Calculated properties

Calculations on CaZnGa6 (space group P4/mmm) with GGA-PBEsol yield a frequency of the lowest Γ-point optical mode (negative values denote imaginary frequencies) of -49.69 1/cm.
Calculations on a (11-23)-oriented B4 O12 Sc3 Y1 surface (space group R32, rhombohedral) (outermost layer O, subsurface 2 O and B, from the bulk band edges) with HSE yield a surface electron affinity (EA) of 1.32 eV.
Calculations on Ge1 Li2 Se2 Te1 (space group Imm2, orthorhombic) (+3% biaxial strain in the (001) plane) with r²SCAN yield a frequency of the lowest Γ-point optical mode (negative values denote imaginary frequencies) of 63.57 1/cm.
Calculations on Co3 Cu1 Pt1 (space group R3m, rhombohedral) (at 5 GPa) with GGA-PBEsol yield an average volume per atom of 11.6 Å^3/atom.
With r2SCAN+rVV10, we obtain for Cu(001) on ZrO2(110) (polar orthorhombic hafnia structure) an interfacial distance of 2.08 Å.
Calculations on Cd1 O6 Te1 Ti1 (space group P312, trigonal) with HSE yield a frequency of the lowest Γ-point optical mode (negative values denote imaginary frequencies) of 93.95 1/cm.
Calculations on Bi1 In1 O2 Sc1 (space group I4mm, tetragonal) (-2.4% biaxial strain in the (001) plane) with HSE yield a N(E) within ~0.2 eV of E_F of 0.157 states/eV per atom, a strain energy per atom of 14.60 meV/atom and a half-trace of the in-plane stress tensor (compression negative) of -5.583 GPa.
With r²SCAN, we obtain for Ca2 Mg2 Sr1 (space group P21/m, monoclinic) a nearest-neighbour Ca–Mg distance of 3.42 Å and a nearest-neighbour Sr–Mg distance of 3.58 Å.